Formula	Space group	Case	Theory	Remark	Result	experiment
monoclinic C₁₀H₁₆O₄	P2₁, No. 4	-	r²SCAN+rVV10	-	E_hull 163 meV per atom; E_coh 4.54 eV atom⁻¹; theoretical density 1.40 g/cm^3	-
trigonal ScAlN₂	P3m1, No. 156	-	G0W0+BSE	-	lowest direct exciton binding energy 0.390 eV; index of refraction n at a wavelength of 589 nm accounting for electron-hole attraction 2.371	-
rock-salt lithium chloride	Fm3̄m, No. 225	-	revPBE	-	calculated smallest valence-to-conduction band separation at the same k-point 6.17 eV	band gap 9.4 eV (NaCl structure)
orthorhombic VCoAs	Pnma, No. 62	-	r2SCAN	-	antiferromagnetic-to-paramagnetic transition temperature 597 K; magnetic transition temperature (MFA) 857 K; Curie–Weiss temperature -630 K; width of the magnon spectrum 298 meV	-
tetragonal V₄N₃ (100)	I4/mmm, No. 139	8.1 Å thin film	r2SCAN	-	specific surface energy 1.42 J/m^2	-
spinel trititanium tetranitride	-	-	r2SCAN	-	total magnetic moment per atom 0.00 μB/atom	-
V4W3Cr2	C2/m	-	r2SCAN	-	elastic modulus c11 411 GPa; elastic modulus c12 172 GPa; elastic modulus c13 176 GPa; elastic modulus c22 349 GPa; elastic modulus c23 233 GPa; elastic modulus c33 344 GPa	-
CaZrO₃(010) [Pnma] on top of MoN(101̄0) [P6₃mc]	-	-	r²SCAN+rVV10	this method missed its lab check	normal component of the film's electronic dielectric tensor 4.23	-
monoclinic Sc₅S₇	C2/m, No. 12	-	r2SCAN	-	atomic volume 19.3 Å3/atom	-
orthorhombic La₂MgSi₃	Fmmm, No. 69	-	r2SCAN	-	smallest silicon–silicon separation d_min 2.37 angstrom; nearest-neighbour bond length d(Mg–Si) 2.53 angstrom; nearest-neighbour bond length d(La–Si) 3.21 angstrom; nearest-neighbour bond length d(La–Mg) 3.32 angstrom	-
tetragonal Ti₂TaW₅	P4₂/mmc, No. 131	-	N12	-	atomic volume 15.8 Å3/atom	-
Pm-3m ZrIr3(111) on Fdd2 PtF4(100)	-	-	r²SCAN+rVV10	-	shortest distance across the interface 2.05 angstrom; interface dipole potential step ΔV -4.92 eV	-
hcp Pd	P63/mmc	-	r2SCAN	-	ħω_p (intraband, unscreened) 6.58 eV; lowest bulk plasmon energy 7.86 eV; plasmonic quality factor −ε_1/ε_2 at 633 nm 0.67; solar energy absorption of an opaque layer 28 %; T_lum (film thickness 10 nm) 22 %; width of the hyperbolic frequency range 0.00 eV	Pd (Fm-3m): plasma energy 5.5 eV
orthorhombic Ru₂PtGa₃	Cmmm, No. 65	-	r2SCAN	-	Fermi-level density of states g(E_F) in the presence of SOC 0.21 per eV per atom	-
LaMnPN	P4/nmm	-	r2SCAN	-	⟨ε_2^inter⟩ (λ = 800–2500 nm) 11.4; ⟨σ_abs⟩/V over the 700–1350 nm band for a small sphere in H₂O 8.2 μm² per μm³; ⟨σ_abs⟩/V over the 400–700 nm band for a small sphere in H₂O 15.8 μm² per μm³	-
tetragonal Ni₄Ag₄Ge	I4/mmm, No. 139	-	r2SCAN	-	DOS near E_F (about ±0.2 eV) 0.715 states/eV per atom; spin polarization ratio near the Fermi energy -42.74 %; largest single-site spin moment (m_max) 0.601 μB	-
orthorhombic Th₂S₅	Pbcn, No. 60	Cl_S, 4c position, (x, y, z) = (0, 0.75, 0.25), growth chemical potentials minimizing the defect's E_form	r²SCAN with HSE06 band edges	further charges may be stable	formation energy E_f of the defect with charge +1 for a Fermi level at the top of the valence band -0.58 eV; formation energy E_f of the defect with charge -1 for a Fermi level at the top of the valence band 3.82 eV; formation energy E_f of the defect with charge -2 for a Fermi level at the top of the valence band 6.14 eV; formation energy E_f of the defect with charge -3 for a Fermi level at the top of the valence band 8.30 eV	-
monoclinic K₂ThBr₆	P2₁/c, No. 14	-	r²SCAN+rVV10	-	calculated smallest valence-to-conduction band separation at the same k-point 4.55 eV; calculated band gap with SOC 4.44 eV	-
amorphous tantalum hafnium oxide (Hf/(Ta+Hf) = 0.38)	-	-	r2SCAN	a learned potential made the glass	low-frequency dielectric constant 17.964	-
BiGaTe	Cm	interstitial H, in the growth that favours it most	r²SCAN+rVV10 with HSE06 band edges	-	formation energy E_f of the defect with charge +1 for a Fermi level at the top of the valence band 0.75 eV; formation energy E_f of the defect with charge 0 for a Fermi level at the top of the valence band 1.98 eV; formation energy E_f of the defect with charge -1 for a Fermi level at the top of the valence band 2.34 eV	-
tetradymite-type Bi₂Te₂Se	-	-	HSE06 + spin-orbit coupling	-	intrinsic Seebeck coefficient along the a axis at room temperature -100 uV/K; intrinsic Seebeck coefficient along the a axis at 600 K -64 uV/K; intrinsic Seebeck coefficient along the a axis at 900 K -52 uV/K; thermopower S (undoped, c direction, 300 K) 397 uV/K; thermopower S (undoped, c direction, 600 K) 310 uV/K; thermopower S (undoped, c direction, 900 K) 273 uV/K	-
orthorhombic Ca₃PbF₂	Cmcm, No. 63	-	r2SCAN	-	calculated dE_g^dir/d ln V -3.75 eV; K 43.0 GPa	-
monoclinic C₆H₈AgN₃O₂	P2₁, No. 4	-	r²SCAN+rVV10 shifted to the HSE06 gap	-	RI (long-wavelength limit) 1.75; ion-clamped dielectric constant 3.06; refractive index n (λ = 589 nm) 1.78; long-wavelength refractive-index anisotropy 0.188; Δn at 589 nm 0.203; Abbe coefficient 38	-
tetragonal Sr₂Ag₃AuSn₄	P4̄m2, No. 115	-	r2SCAN	-	dip position in the reflection spectrum 540 nm; reflectivity at the bottom of the spectral dip 36 %	-
triclinic Cs₂U₃Po₂O₁₄	P1̄, No. 2	-	r2SCAN	-	EFG V_zz (Cs) -4.99 ×10²¹ V/m²; (V_xx − V_yy)/V_zz at the Cs site 0.30; magnitude of C_Q(Cs) 0.413 MHz; highest nuclear quadrupole resonance frequency of cesium 0.088 MHz; EFG V_zz (Po) -74.7 ×10²¹ V/m²; (V_xx − V_yy)/V_zz at the Po site 0.28	-
tetragonal Ti₅NbBi₂	P4̄m2, No. 115	-	r2SCAN	-	Ti 3d partial density of states at the Fermi level per eV per Ti atom 0.68; Nb 4d partial density of states at the Fermi level per eV per Nb atom 0.57; Bi 6s partial density of states at the Fermi level per eV per Bi atom 0.006; Bi 6p partial density of states at the Fermi level per eV per Bi atom 0.073	-
rhombohedral CaIn₂HfO₆ (101̄4)	R3, No. 146	O termination above O and O, from the bulk band edges	r2SCAN	-	surface EA 4.08 eV	-
La8GaSb5	I-4	-	r²SCAN+rVV10	-	total magnetic moment per atom 0.00 μB/atom	-
monoclinic MnRhTiSe₄	Cm, No. 8	at T = 600 K	r2SCAN	-	third-order force as a percentage of the second-order force for classical thermal displacements 30; percent 4-phonon contribution to τ⁻¹ of heat-carrying phonons 8; coherence contribution to lattice thermal conductivity in percent 27	-
cubic NiCuTe	F4̄3m, No. 216	pressurized to 15 GPa	r2SCAN	-	DOS near E_F (about ±0.2 eV) 0.427 states/eV per atom; mean Fermi velocity ⟨v_F⟩ 7.124 10⁵ m/s	-
Mg3Pd2Ga9	Immm	-	r2SCAN	-	DOS at E_F 0.22 per eV per atom	-
Au	Im-3m	-	r2SCAN	-	smallest gold–gold separation d_min 2.84 angstrom	-